crystal & symmetry & functional & energy above the convex hull [meV per atom] & ρ [g/cc] & ΔH$_f$ (incl. SOC) [eV atom⁻¹] \\
\hline
TlCuCoCl$_6$ & P1, No. 1 & r²SCAN+U+rVV10 & 64 & 4.21 & -0.844 \\